Simulation summary

* open-framework Si (Si24) (space group Cmcm): DFT (r2SCAN) vibrational entropy (50 K) 0.10 k_B per atom, vibrational entropy (100 K) 0.48 k_B per atom, vibrational entropy (200 K) 1.44 k_B per atom, vibrational entropy (298 K) 2.30 k_B per atom, vibrational entropy (600 K) 4.14 k_B per atom, vibrational entropy (1000 K) 5.62 k_B per atom; vs measured: Si (Fd-3m): standard entropy 18.83 J/(mol K) (298.15 K)
* Gd8Rh5C12 (space group C2/m): DFT (r2SCAN) energy above hull 0.0 meV/atom, cohesive energy 6.48 eV/atom, states at Fermi level 0.23 per eV per atom, unenhanced Sommerfeld coefficient 13.8 mJ/(mol K²), density 8.44 g/cm³
* Hf0.53Sr0.47Ox glass: r²SCAN+rVV10 (remark: a learned potential made the glass) vibrational entropy at 300 K 2.87 k_B per atom, zero-point energy 58.3 meV/atom
* Ca2Al3 (space group Fdd2): DFT (r2SCAN) energy above hull 55 meV/atom, cohesive energy 3.27 eV/atom, states at Fermi level 0.46 per eV per atom, unenhanced Sommerfeld coefficient 5.45 mJ/(mol K²), density 2.19 g/cm³
* BaCu3O4 (space group Cmmm): PBEsol+DMFT electronic heat capacity coefficient γ 24.440 mJ/(mol K²)
* In(SeO3)F (space group P-1): DFT (r2SCAN) isochoric heat capacity (50 K) 27.6 J/(mol K), isochoric heat capacity (100 K) 60.6 J/(mol K), isochoric heat capacity (200 K) 97.8 J/(mol K), isochoric heat capacity (298 K) 117.0 J/(mol K), isochoric heat capacity (600 K) 139.2 J/(mol K), isochoric heat capacity (1000 K) 145.2 J/(mol K)
* BaMgAlGe2 (space group I-4m2): DFT (r2SCAN) energy above hull 37 meV/atom, cohesive energy 3.51 eV/atom, states at Fermi level 0.38 per eV per atom, unenhanced Sommerfeld coefficient 4.45 mJ/(mol K²), density 4.62 g/cm³
* Na2TeO4 (space group Pbcn): DFT (r2SCAN) isochoric heat capacity (50 K) 21.7 J/(mol K), isochoric heat capacity (100 K) 58.8 J/(mol K), isochoric heat capacity (200 K) 108.5 J/(mol K), isochoric heat capacity (298 K) 135.1 J/(mol K), isochoric heat capacity (600 K) 162.4 J/(mol K), isochoric heat capacity (1000 K) 170.1 J/(mol K); vs measured: Na2TeO4 (phase not stated): heat capacity 138.9 J/(mol K) (300 K)
* MgRuCuSn (space group F-43m): PBEsol+DMFT electronic heat capacity coefficient γ 5.460 mJ/(mol K²)
* Ti4TaMn5 (space group P4/mmm): DFT (r2SCAN) energy above hull 3 meV/atom, cohesive energy 4.41 eV/atom, states at Fermi level 0.71 per eV per atom, unenhanced Sommerfeld coefficient 16.8 mJ/(mol K²), density 7.72 g/cm³, formation energy with spin-orbit coupling -0.126 eV/atom
* Al0.57Sr0.43Ox glass: r²SCAN+rVV10 (remark: a learned potential made the glass) vibrational entropy at 300 K 2.35 k_B per atom, zero-point energy 74.1 meV/atom
* NbW2Al (space group Immm): PBEsol+DMFT electronic heat capacity coefficient γ 8.160 mJ/(mol K²)